compound  symmetry  functional  remark  ΔE_f [eV/atom]
Y4SiGeS2  Cmmm  r²SCAN  -  -1.69
ZnSnCl6  R-3  PET-MAD-S 1.6+D3(BJ) (machine-learned potential)  -  -1.21
LaPd2Ga3  P6/mmm, no. 191  r²SCAN  -  -0.80
SrZn4Si2  Cmmm, no. 65  r²SCAN  -  -0.20
C14 Laves phase TiCr2  -  vdW-DF2  -  -0.08
Cs2AgSbCl6 double perovskite  -  rev-vdW-DF2  -  -1.46
alpha-Tl2Te2O5  -  r2SCAN+rVV10  -  -1.07
Sr3TaP4  Pnma, no. 62  r2SCAN+rVV10  -  -1.11
CaPdZnGa2  I-4m2, no. 119  HSE  doubtful: it includes the strain energy of another functional's geometry  -0.56
Pr4SiBr6  Pbam, no. 55  r2SCAN+rVV10  -  -1.82
CeCo2Cl8  C2/c, no. 15  r2SCAN+U+rVV10  -  -1.53
Na5PuO5  C2/m, no. 12  r²SCAN  -  -2.15